Task: estimate the r2SCAN+rVV10 result for Pnma GdGaO3(001) on Fd-3m Si(110).
Answer: W_sep 2.08 J/m2, shortest interatomic distance across the interface 1.77 Å and dipole-induced potential shift at the interface -1.85 eV

Q: What does r2SCAN+rVV10 give for ThO2(110) (fluorite structure) covered by Ir(001) (remark: this method failed a lab check: a work of adhesion's change between two substrates)?
A: The W_sep is 1.66 J/m2, the work of adhesion (lesser of the work of separation and twice the metal surface energy) is 1.66 J/m2 and the wetting angle is 122 deg.

Q: What does r2SCAN+rVV10 give for MoSe2(0001) on top of SnS(100)?
A: The W_sep is 0.384 J/m2, the shortest interatomic distance across the interface is 3.47 Å and the dipole-induced potential shift at the interface is 0.176 eV.

Q: What does r2SCAN+rVV10 give for Ru(0001) on top of YMg(111)?
A: The W_sep is 3.24 J/m2, the shortest interatomic distance across the interface is 2.69 Å and the contact potential difference (CPD) is 2.37 eV.